{"compound": "LaPtCuSn2", "space_group": "P4/nmm", "method": "DFT (r2SCAN)", "calculated band gap [eV]": 0.0}
{"compound": "Fr₂NiO₂", "space_group": "I4/mmm, no. 139", "method": "hybrid DFT (HSE06)", "calculated band gap [eV]": 4.2}
{"compound": "CsAu₃S₂", "space_group": "P3̄m1, no. 164", "method": "hybrid DFT (HSE06)", "calculated band gap [eV]": 2.9}
{"compound": "KGaPaCl₆", "space_group": "P3̄1c, no. 163", "method": "hybrid DFT (HSE06)", "calculated band gap [eV]": 3.5}
{"compound": "C₁₈H₂₂N₂O₁₀", "space_group": "P1̄, no. 2", "method": "hybrid DFT (HSE06)", "calculated band gap [eV]": 3.2}
{"compound": "Rb4PbP2Se8", "space_group": "Ibam", "measured": "Rb4PbP2Se8 (orthorhombic): band gap 2.22 eV", "method": "hybrid DFT (HSE06)", "calculated band gap [eV]": 2.6}
{"compound": "Ba₅Sb₃", "space_group": "P6₃/mcm, no. 193", "method": "hybrid DFT (HSE06)", "calculated band gap [eV]": 0.3}
{"compound": "Ga₄Al₃Sb₄As₃", "space_group": "R3m, no. 160", "method": "HISS+SOC", "calculated band gap [eV]": 0.4}
{"compound": "Hf2Nb2Zn", "space_group": "I4/mmm", "method": "r2SCAN+SOC", "calculated band gap [eV]": 0.0}
{"compound": "RbKTcBr₆", "space_group": "P3̄1c, no. 163", "method": "hybrid DFT (HSE06)", "calculated band gap [eV]": 2.9}
{"compound": "andalusite (Al₂SiO₅)", "measured": "band gap 9.2 eV (andalusite, 300 K, normal-incidence specular reflectance)", "method": "GW (G0W0 from r2SCAN)", "calculated band gap [eV]": 8.4}
{"compound": "cristobalite-type BPO4", "space_group": "I-4", "system": "on the r2SCAN structure", "method": "hybrid DFT (HSE06)", "calculated band gap [eV]": 9.5}
{"compound": "NbMnAl", "space_group": "P6₃/mmc, no. 194", "system": "ferromagnetic (0001) planes stacked antiferromagnetically", "method": "HISS", "calculated band gap [eV]": 0.0}
{"compound": "In2Al2P3Sb", "space_group": "R3m", "system": "+1% biaxial strain in the (11-20) plane", "method": "hybrid DFT (HSE06)", "calculated band gap [eV]": 1.0}
{"compound": "AlP3N3HBr4Cl6", "space_group": "P-1", "method": "hybrid DFT (HSE06)", "calculated band gap [eV]": 4.6}
{"compound": "Sr₂CaP₄", "space_group": "Fdd2, no. 43", "method": "GW (G0W0 from r2SCAN)", "calculated band gap [eV]": 1.7}
{"compound": "Ca₂Sn₃O₈", "space_group": "C2/m, no. 12", "method": "hybrid DFT (HSE06)", "calculated band gap [eV]": 4.3}
{"compound": "HfV3Ga2C2", "space_group": "P3m1", "method": "DFT (r2SCAN)", "calculated band gap [eV]": 0.0}
{"compound": "InAgCu2Sn8", "space_group": "I4/mmm", "method": "DFT-PBEsol", "calculated band gap [eV]": 0.0}
{"compound": "Zn0.875Mg0.125Al2O4", "space_group": "Fd-3m", "system": "random alloy", "method": "hybrid DFT (HSE06)", "calculated band gap [eV]": 6.1}
{"compound": "YNi₃ZnAl", "space_group": "P2/m, no. 10", "method": "HSE12s+SOC", "calculated band gap [eV]": 0.0}
{"compound": "Bi2IrO5", "space_group": "Pm", "method": "r2SCAN+rVV10", "calculated band gap [eV]": 0.0}
{"compound": "NaCdVCl6", "space_group": "P-31c", "method": "hybrid DFT (HSE06)", "calculated band gap [eV]": 3.0}
{"compound": "Fr₂ScBr₅", "space_group": "P4/mmm, no. 123", "method": "hybrid DFT (HSE06)", "calculated band gap [eV]": 4.1}
{"compound": "β-CoSO₄", "method": "hybrid DFT (HSE06)", "calculated band gap [eV]": 5.0}
{"compound": "Rb₂PbRh₃F₁₂", "space_group": "R3̄m, no. 166", "method": "hybrid DFT (HSE06)", "calculated band gap [eV]": 0.0}
{"compound": "Ag16Ga8B8Se31S", "space_group": "P1", "method": "hybrid DFT (HSE06)", "calculated band gap [eV]": 1.9}
{"compound": "Ag2HgSiSeTe3", "space_group": "P1", "method": "DFT-PBEsol", "calculated band gap [eV]": 0.2}
{"compound": "cubic Laves phase YbCo₂", "system": "under biaxial strain of +3% in the (001) plane, other dimensions fixed", "method": "DFT (r2SCAN)", "calculated band gap [eV]": 0.0}
{"compound": "Y₃Mn₃S₈", "space_group": "R3̄m, no. 166", "method": "hybrid DFT (HSE06)", "calculated band gap [eV]": 0.0}
{"compound": "LuGeO₃", "space_group": "P4₁2₁2, no. 92", "method": "hybrid DFT (HSE06)", "calculated band gap [eV]": 4.9}
{"compound": "CaIrPtSi2", "space_group": "P4/nmm", "method": "hybrid DFT (HSE06)", "calculated band gap [eV]": 0.0}